DFT results

Compound, Space group, Method, Remark, Result
Hf6CoBi2, "P-62m, #189", PET-OMAD-S (machine-learned potential), -, unit cell volume 187.1 Å³; number of formula units Z 1
Pb2HfTiO6, Amm2, MACE-MPA-0 (machine-learned potential), -, unit-cell volume 279.5 Å³; number of atoms in the cell 20
HgTa2O6, "Imm2, #44", MACE-MPA-0 (machine-learned potential), -, unit cell volume (Z = 2) 243.1 Å³
Li2CaGe, "Fm-3m, #225", HSEsol, -, volume of the conventional unit cell (16 atoms) 280.6 Å³
La2Ir3NiAs4, "P-4m2, #115", DFT (r2SCAN), -, unit cell volume (10 atoms) 185.4 Å³; volume per atom 18.54 Å³
ZrNbVN3, P-3m1, r2SCAN+rVV10, -, unit cell volume (12 atoms) 125.4 Å³; volume per atom 10.45 Å³
Ca2STe, "P-6m2, #187", optB88-vdW, -, volume of the unit cell 136.9 Å³; number of formula units Z 1; volume per atom 34.24 Å³
Sr2SnMnO6, P-3m1, DFT-PBEsol, not the ground state, volume of the conventional unit cell (10 atoms) 138.6 Å³
CaOsO3, "I4/mcm, #140", DFT-PBE, -, unit cell volume 241.0 Å³; number of atoms in the cell 20
Cr2Ni13, "P-1, #2", DFT (r2SCAN), -, cell volume (Z = 1) 162.0 Å³
TaW2C2, Immm, r2SCAN+D3(BJ), -, unit-cell volume 118.8 Å³; number of atoms in the cell 10
C5H4N2O3S2, "P-1, #2", r2SCAN+D3(BJ)-ATM, -, cell volume 348.6 Å³; number of atoms in the cell 32
RuNiSi4, R-3m, WC, -, "volume of the conventional unit cell (hexagonal axes, Z = 3) 254.4 Å³"
Hf2ZrTaS8, "C2/m, #12", r2SCAN+D3(BJ)-ATM, -, volume of the conventional unit cell (Z = 2) 522.3 Å³
LaPtInSi2, Pmm2, PET-OMat-S (machine-learned potential), -, unit-cell volume 205.5 Å³; number of formula units Z 2
KAgSe, "P4/nmm, #129", DFT (r2SCAN), -, unit-cell volume 156.3 Å³; number of formula units Z 2
CdCl2, "Fdd2, #43", DFT (r2SCAN), -, unit-cell volume (Z = 8) 721.9 Å³
Cs2In2(Te4O10)(TeO3)2, "P-1, #2", DFT (LDA), -, volume of the conventional unit cell (26 atoms) 441.5 Å³
ZnGa2S2Te2, "C2, #5", DFT (r2SCAN), -, unit-cell volume 363.4 Å³; number of formula units Z 2
tetrabasic lead sulfate (Pb5SO8), -, DFT (r2SCAN), -, conventional cell volume (56 atoms) 1008 Å³; volume per atom 18.01 Å³
PbCdS2, P4/mmm, DFT (r2SCAN), -, unit-cell volume 94.04 Å³; number of atoms in the cell 4
Bi2GeS4, R3m, r2SCAN+D4, -, volume of the unit cell (hexagonal axes) 523.9 Å³; number of atoms in the cell 21
In4GaAs5, "I-4m2, #119", DFT-PBE, -, cell volume V 567.7 Å³; number of atoms in the cell 20; volume per atom 28.39 Å³
CoBe2Al4, Cmcm, DFT (r2SCAN), -, unit cell volume (28 atoms) 348.6 Å³; volume per atom 12.45 Å³